{"compound": "TiSnO4", "space_group": "No. 35", "method": "PBEsol", "volume of the unit cell (Z = 2) [Å³]": 135.7, "volume per atom [Å³]": 11.31}
{"compound": "β-BaHfP2O8", "method": "PBEsol", "conventional cell volume [Å³]": 178.6, "number of atoms in the cell": 12}
{"compound": "MgMnSeTe", "space_group": "No. 25", "method": "MS2", "volume of the unit cell [Å³]": 113.8, "number of atoms in the cell": 4}
{"compound": "layered perovskite Sr2RuO4", "method": "PBEsol", "cell volume (Z = 2) [Å³]": 186.9}
{"compound": "TaNb2Pd2", "space_group": "No. 139", "method": "r2SCAN", "unit-cell volume [Å³]": 167.7, "number of atoms in the cell": 10}
{"compound": "Rb2LiCrF6", "space_group": "No. 225", "method": "PBE+U", "cell volume [Å³]": 579.6, "number of atoms in the cell": 40}
{"compound": "Hg3STe2", "space_group": "Imm2", "method": "BEEF-vdW", "volume of the conventional unit cell (Z = 2) [Å³]": 415.0}
{"compound": "SbGaO3", "space_group": "No. 160", "method": "vdW-DF3-opt1", "cell volume (hexagonal axes, 15 atoms) [Å³]": 187.6}
{"compound": "SbTeSe4", "space_group": "P2/m", "method": "optB88-vdW", "cell volume V (Z = 1) [Å³]": 165.6}
{"compound": "CsHI2", "space_group": "No. 140", "method": "r²SCAN+SOC", "cell volume V [Å³]": 686.7, "number of atoms in the cell": 16}
{"compound": "NaCu5", "space_group": "No. 191", "method": "r2SCAN", "unit cell volume (Z = 1) [Å³]": 84.90}
{"compound": "Ba2Sr4As3O2", "space_group": "No. 139", "method": "r²SCAN+rVV10", "unit cell volume [Å³]": 618.6, "number of atoms in the cell": 22}
{"compound": "BaSrLaBiO6", "space_group": "No. 2", "method": "HSE06", "unit cell volume (20 atoms) [Å³]": 327.0}
{"compound": "Pt", "space_group": "No. 166", "method": "PET-OMAD-S (machine-learned potential)", "cell volume (hexagonal axes, 9 atoms) [Å³]": 135.6}
{"compound": "α-P3N5", "space_group": "No. 15", "method": "vdW-DF2", "conventional cell volume (Z = 4) [Å³]": 406.7}
{"compound": "LaY3Ni4", "space_group": "No. 8", "method": "N12", "unit-cell volume (16 atoms) [Å³]": 323.2}
{"compound": "hexagonal CrSi2", "method": "SCAN+rVV10", "unit-cell volume (9 atoms) [Å³]": 103.8}
{"compound": "MgZn3Sn2Si2N8", "space_group": "No. 5", "method": "PBE", "conventional cell volume [Å³]": 390.7, "number of formula units Z": 2}
{"compound": "Bi2Mn3O9", "space_group": "No. 197", "method": "r²SCAN+U", "unit cell volume (56 atoms) [Å³]": 687.7}
{"compound": "Y2CoAg", "space_group": "No. 123", "method": "PET-OMat-S (machine-learned potential)", "cell volume V (Z = 1) [Å³]": 85.80}
{"compound": "AlSe", "space_group": "No. 12", "method": "r²SCAN+D4", "unit-cell volume [Å³]": 213.6, "number of formula units Z": 4, "volume per atom [Å³]": 26.70}
{"compound": "TaPt3", "space_group": "Fm-3m", "method": "HISS", "unit cell volume [Å³]": 251.1, "number of atoms in the cell": 16, "volume per atom [Å³]": 15.70}
{"compound": "C12H16Cl2CuN8", "space_group": "No. 15", "method": "r²SCAN+rVV10", "volume of the conventional unit cell [Å³]": 1569, "number of atoms in the cell": 156}
{"compound": "L11 CoPt", "space_group": "R-3m", "method": "EAM (force field)", "unit cell volume (hexagonal axes, 6 atoms) [Å³]": 77.45, "volume per atom [Å³]": 12.91}
{"compound": "In2Ga2As3Sb", "space_group": "Amm2", "method": "PBEsol", "unit cell volume [Å³]": 430.4, "number of formula units Z": 2, "volume per atom [Å³]": 26.90}
{"compound": "AgIrF5", "space_group": "No. 15", "method": "r2SCAN", "unit-cell volume (28 atoms) [Å³]": 419.2}
{"compound": "WSiC2", "space_group": "No. 156", "method": "PBE", "conventional cell volume (Z = 1) [Å³]": 47.66, "volume per atom [Å³]": 11.91}
{"compound": "Cd2GaTaAs4", "space_group": "No. 25", "method": "LDA", "conventional cell volume (8 atoms) [Å³]": 199.4, "volume per atom [Å³]": 24.93}
{"compound": "Ca2Rh6GaSnGe2", "space_group": "No. 187", "method": "r²SCAN+D3(BJ)+SOC", "cell volume (12 atoms) [Å³]": 210.5}
{"compound": "Y2Mo4O15", "space_group": "No. 14", "method": "r2SCAN", "volume of the conventional unit cell [Å³]": 669.1, "number of formula units Z": 2}
{"compound": "V3WIr4", "space_group": "Imm2", "method": "HSE06", "unit-cell volume (16 atoms) [Å³]": 221.2}
{"compound": "ZnMnTe2", "space_group": "No. 129", "method": "r²SCAN+rVV10", "volume of the conventional unit cell (Z = 2) [Å³]": 224.7}